DFT results

## VFeRuSi (F-43m)
DFT (r2SCAN) results
states at the Fermi level: 0.50 per eV per atom

## MgBeS2 (I-42d)
hybrid DFT (HSE06) results
calculated band gap: 4.2 eV

## LaScO3(001)–Au(111) interface
r2SCAN+rVV10 results
remark: this method failed a lab check: a work of adhesion's change between two substrates
work of separation: 0.860 J/m²
work of adhesion (at most twice the metal's surface energy): 0.857 J/m²
contact angle: 107 degrees

## Na2SrUS4 (I-4m2)
DFT (r2SCAN) results
net moment: 0.2 μB/atom